Simulation summary

The point defect Vac_O in WLu6O12 (space group No. 148) (Wyckoff position 18f (0.03, 0.22, 0.4), at the chemical potential limit most favorable to the defect) was studied in r²SCAN with HSE06 band edges (remark: further charges may be stable), where its formation energy E_f of the defect with charge +2 for a Fermi level at the top of the valence band equals -4.29 eV and its formation energy E_f of the defect with charge +1 for a Fermi level at the top of the valence band equals -1.06 eV.

Within DFT-r2SCAN, SnZnPb2Te4 (space group No. 123) (under 1.5 GPa) is found to have a V/N of 31 Å3/atom.

The point defect Vac_Zn in ordered Mg0.5Zn0.5SnAs2 (space group No. 82) was studied in DD-RSH-CAM, where its transition level ε(0/2-) measured from the VBM equals 0.48 eV and its transition level ε(0/2-) measured down from the CBM equals 0.63 eV.

SrAg5Al7 (space group Imm2) was studied in DFT-r2SCAN, where its Bader partial charge averaged over Sr sites equals 1.30 e, its Bader partial charge averaged over Ag sites equals -1.05 e and its Bader partial charge averaged over Al sites equals 0.56 e.